Rh3 Si2 Y1 in Imma; r2SCAN; EFG tensor eigenvalue V_zz for Y 4.95 ×10²¹ V/m²; yttrium electric field gradient (EFG) asymmetry parameter 0.60; EFG tensor eigenvalue V_zz for Si -3.59 ×10²¹ V/m²; silicon electric field gradient (EFG) asymmetry parameter 0.69
Ag1 Ca2 Y1 in P4mm; PBEsol; lowest zone-center optical phonon frequency (negative if imaginary) 87.27 cm-1; phonon-limited basal-plane resistivity at room temperature 52.21 μΩ·cm; ρ_c (phonon-limited, 300 K) 37.65 μΩ·cm; electron-phonon coupling strength λ 0.266; electron mean free path λ (300 K) 5.044 nm
Ba1 Cu1 Fe1 O5 Y1 in P4mm; r2SCAN; heat of formation -2.44 eV per atom
Gd2 O6 W1 in P2/c, at 300 K; r2SCAN; 3rd-order/2nd-order force ratio in percent for thermal displacements with classical statistics 14; four-phonon percentage of the total scattering rate of heat-carrying phonons 4; percentage of lattice thermal conductivity from wave-like tunnelling 11
TlCu2(SeO3)2 in P-1; r2SCAN; total magnetic moment per atom 0.09 μB per atom
Cd1 O6 Zn5 in P3m1; LAK (remark: doubtful: it includes the strain energy of another functional's geometry); heat of formation -1.69 eV per atom
La2Rh3CuSi4 in P-4m2; r2SCAN; shortest Rh–Si bond length 2.44 Å; shortest Cu–Si bond length 2.45 Å; shortest La–Si bond length 3.23 Å
ordered Ba0.5Ca0.5HgF4 in I-4m2; r2SCAN; electron effective mass in the ab plane 0.57 m_0; electron effective mass along c 0.56 m_0